According to r2SCAN+rVV10, Co substituting for Te (3-fold site) in beta-As2Te3 (space group R-3m) (1 in 21) has a mean dopant–neighbour distance over the 3 closest atoms of 2.395 Å and a per-atom volume change ΔV/V0 of -3.375 %.
At the r2SCAN+rVV10 level, PbSnTe2 (space group R3m) shows a mean coefficient of linear thermal expansion at 100 K of 11.0 10⁻⁶/K, a mean coefficient of linear thermal expansion at 200 K of 11.6 10⁻⁶/K, a mean coefficient of linear thermal expansion at 300 K of 11.7 10⁻⁶/K, a mean coefficient of linear thermal expansion at 400 K of 11.7 10⁻⁶/K, a mean coefficient of linear thermal expansion at 500 K of 11.7 10⁻⁶/K and a mean coefficient of linear thermal expansion at 700 K of 11.7 10⁻⁶/K.
According to BEEF-vdW, WMoGe2Si2 (space group Cm) has a calculated electronic band gap of 0.0 eV.
At the r2SCAN+rVV10 level, a random alloy of Mg0.378Zn0.622Te (space group F-43m) shows a mean atomic volume of 30 Å³/atom.
According to DFT-r2SCAN, Sc6Rh7Ga16 (space group Fm-3m) has an electric field gradient Vzz at Sc of 3.72 ×10²¹ V/m², an electric field gradient asymmetry η at the scandium nucleus of 0.00, a magnitude of e²qQ/h at the Sc site of 19.8 MHz and a highest-frequency Sc NQR line of 4.24 MHz.
When CdAl2O4 (phase not stated) is measured, the formation enthalpy is -1919 kJ/mol, or -2.8413 eV/atom (298 K). At the DFT-PBEsol level, CdAl2O4 (space group P-42m) shows an enthalpy of formation of -2.4 eV per atom.
At the r2SCAN+rVV10 level, TaCl4 (space group C2/m) (absolute temperature 600 K) shows a median velocity of phonons carrying heat along the best-conducting direction of 2.6 km s⁻¹ and a median τ of heat-carrying phonons along the κ_max direction of 2.9 ps.
At the r2SCAN+rVV10 level, CH3O4PZn (space group R-3) shows an in-plane (ab) hole effective mass of 9.1 m_e and a mh* along c of 4.5 m_e.
At the DFT-r2SCAN level, amorphous Ni57Ta43 (remark: a learned potential made the glass) shows a harmonic cV at 500 K of 0.219 J/(g K) and a harmonic cV at 600 K of 0.221 J/(g K).
At the DFT-r2SCAN level, Y4AgGa3 (space group P4/mmm) shows a Ga 4p orbital occupancy per atom of 2.3 and an occupied Ga 4p band centre relative to EF of -1.98 eV.
According to DFT-r2SCAN, LaAu4Ge (space group Cmcm) has an electric field gradient Vzz at La of -3.54 ×10²¹ V/m², a magnitude of e²qQ/h at the La site of 17.6 MHz, a highest-frequency La NQR line of 3.65 MHz, an electric field gradient Vzz at Ge of 3.58 ×10²¹ V/m² and an electric field gradient asymmetry η at the germanium nucleus of 0.27.
At the DFT-r2SCAN level, TaNi4Al3 (space group R-3m) shows a density of states at the Fermi level with spin-orbit coupling of 0.50 per eV per atom and a cohesion energy calculated with SO coupling of 5.11 eV per atom.
At the DFT-r2SCAN level, RuRhAl2 (space group P4/mmm) shows a real dielectric function ε1(633 nm) of 3.4 and an imaginary part of the dielectric function at 633 nm of 9.0.
At the r2SCAN+rVV10 level, FrNaPo (space group P4/nmm) shows an energy separation between the two highest valence bands of 0.00 eV.
According to DFT-r2SCAN, Au6ZnAl (space group I4/mmm) has an elastic stiffness C11 of 178 GPa, an elastic stiffness C12 of 115 GPa, an elastic stiffness C13 of 144 GPa, an elastic stiffness C33 of 147 GPa, an elastic stiffness C44 of 43.6 GPa and an elastic stiffness C66 of 10.8 GPa.
According to DFT-r2SCAN, Mn3Pd20P6 (space group Fm-3m) has a N(EF) of 0.29 per eV per atom.